DFT results

compound & symmetry & method & remark & total magnetic moment per formula unit [μB] \\
\hline
Pm$_5$Cu$_6$ & Cmmm & r2SCAN & 4f moments left out & 0.00 \\
Ag$_{16}$ScB$_{15}$Se$_{32}$ & I$\bar{4}$ & r2SCANh & - & 0.00 \\
CoPd$_5$Si$_3$ & Amm2 & PBEsol & the magnetic order is undecided & 0.81 \\
LaLuNi$_4$B$_4$ & C2 & PBE & - & 0.00 \\
perovskite HoVO$_3$ & - & r2SCAN+U+rVV10 & 4f moments left out & 0.00 \\
MnH(NH2) & Pma2 & r2SCAN+rVV10 & - & 0.00 \\
ErCu4Ge2 & P42/mnm & r2SCAN & 4f moments left out & 0.00 \\
Ta$_3$Ni$_4$B$_7$ & Cmcm & PBE & - & 0.00 \\